DFT results

Formula	Space group	Method	Result
NbNO	#109	GGA-PBEsol	conventional cell volume 158.6 Å³; number of formula units Z 4
Y$_3$Ta$_2$N$_5$O$_2$	#139	r²SCAN	unit cell volume 319.1 Å³; number of atoms in the cell 24
As$_4$Te$_3$	#166	rev-vdW-DF2	cell volume V (hexagonal axes, 21 atoms) 545.0 Å³
ordered GeTe$_{0.5}$Se$_{0.5}$	#11	r2SCAN+rVV10	volume of the unit cell (8 atoms) 208.6 Å³
La4Fe4AlGa	C2	GGA-PBEsol	unit cell volume 395.9 Å³; number of formula units Z 2; volume per atom 19.80 Å³
Li$_2$InAlSe$_3$S	#1	r²SCAN	cell volume V 190.5 Å³; number of formula units Z 1; volume per atom 23.82 Å³
InGa$_5$N$_3$PAs$_2$	#8	PET-OMAD-S (machine-learned potential)	conventional cell volume (24 atoms) 407.6 Å³
K$_4$BeP$_2$	#166	GGA-PBEsol	unit cell volume (hexagonal axes) 656.8 Å³; number of atoms in the cell 21